crystal; space group; functional; result
LaNi₄Pd₈; #139; DFT (r2SCAN); "magnetisation 0.28 T; spin polarisation at Fermi level -66 %"
Sr₂MgPtO₆; #148; DFT (r2SCAN); "magnetisation 0.19 T; spin polarisation at Fermi level -94 %"
K₃AmSb₂O₆; #164; DFT (r2SCAN); magnetisation 0.30 T
K₃Sr₂PdO₆; #12; DFT (r2SCAN); "magnetisation 0.060 T; spin polarisation at Fermi level -100 %"
FeCo2SnN; P4/mmm; DFT (r2SCAN); "magnetisation 0.22 T; spin polarisation at Fermi level 21 %"
Fe3Co2Ni3; Immm; DFT (r2SCAN); "magnetisation 1.88 T; spin polarisation at Fermi level -57 %"
CaPtSbO₆; #163; DFT (r2SCAN); "magnetisation 0.099 T; spin polarisation at Fermi level -99 %"
MnNi₂; #141; DFT (r2SCAN); "magnetisation 1.65 T; spin polarisation at Fermi level -35 %"
Pu(SeO₃)₂; #14; DFT (r2SCAN); magnetisation 0.35 T
Mn23B3C3; R3m; DFT (r2SCAN); "magnetisation 0.15 T; spin polarisation at Fermi level -11 %"
Y3C2; R-3c; DFT (r2SCAN); "magnetisation 0.094 T; spin polarisation at Fermi level 26 %"
BaSrAmSbO₆; #2; DFT (r2SCAN); magnetisation 0.46 T
VMnGa; #107; DFT (r2SCAN); "magnetisation 0.27 T; spin polarisation at Fermi level 40 %"
PtAuF₆; #15; DFT (r2SCAN); magnetisation 0.097 T
BaCaEuSb2; Cmc21; r²SCAN+rVV10; "magnetisation 0.44 T; spin polarisation at Fermi level 100 %"
NpRh₂Ge₂; #139; DFT (r2SCAN); "magnetisation 0.55 T; spin polarisation at Fermi level 13 %"
MgCoRh₂; #123; DFT (r2SCAN); "magnetisation 0.80 T; spin polarisation at Fermi level -70 %"
V2Ir3Pt3; P-6m2; DFT (r2SCAN); "magnetisation 0.072 T; spin polarisation at Fermi level 13 %"
TlNpCl6; P-31c; r²SCAN+U; magnetisation 0.089 T
CoO; #194; r²SCAN+U; magnetisation 0.00 T
TlFeSbF₆; #1; r²SCAN+U; magnetisation 0.30 T
Ni₆InAs; #123; DFT (r2SCAN); "magnetisation 0.038 T; spin polarisation at Fermi level -42 %"
Na₃MnCr₂Te₆; #12; r²SCAN+rVV10; "magnetisation 0.37 T; spin polarisation at Fermi level 92 %"
Rb₂NiNp₃O₁₂; #12; r²SCAN+U; magnetisation 0.11 T
FeSn; C2/m; DFT (r2SCAN); "magnetisation 0.80 T; spin polarisation at Fermi level -30 %"
TiV₄Fe₅; #123; DFT (r2SCAN); "magnetisation 0.33 T; spin polarisation at Fermi level 27 %"
Ti₂CrNi; #123; DFT (r2SCAN); "magnetisation 0.13 T; spin polarisation at Fermi level -52 %"
Cs₆VP₄; #186; r²SCAN+rVV10; "magnetisation 0.026 T; spin polarisation at Fermi level -85 %"
LaScRuO₆; #149; DFT (r2SCAN); "magnetisation 0.19 T; spin polarisation at Fermi level 100 %"
Y₁₂Co₆Te; #204; DFT (r2SCAN); "magnetisation 0.049 T; spin polarisation at Fermi level 56 %"
Ag₃CuPd₃O₈; #12; DFT (r2SCAN); magnetisation 0.10 T
Fe₃PdAs₈; #10; DFT (r2SCAN); "magnetisation 0.009 T; spin polarisation at Fermi level 47 %"